## 2L 1T-Nb<sub>2</sub>CS<sub>2</sub>
r2SCAN+rVV10 results
normal stiffness per unit area: 80.3 GPa/nm
interlayer shear force constant per unit area: 20.3 GPa/nm
vertical distance between the layers' facing surface atoms: 3.027 angstrom